r2SCAN+U, harmonic run on Li4MoO5 (Cc) finished: ω_upper/ω_lower of the lowest-lying phonon gap (r2SCAN+U, 1 if none) = 1.05, zero-point energy (r2SCAN+U) = 73.4 meV per atom, vibrational entropy at 298 K (r2SCAN+U) = 157 J/(mol K), volumetric specific heat at 298 K from r2SCAN+U harmonic phonons = 3.47 MJ/(m³·K)
harmonic phonons (r2SCAN+U, with PBEsol+U's Born charges) run on Ca2MnTiO5 (Ima2) finished: ω_upper/ω_lower of the lowest-lying phonon gap (r2SCAN+U, 1 if none) = 1, zero-point energy (r2SCAN+U) = 60.4 meV per atom, vibrational entropy at 298 K (r2SCAN+U) = 184.5 J/(mol K), phonon heat capacity at 298 K in the harmonic approximation (r2SCAN+U) = 179.1 J/(mol K)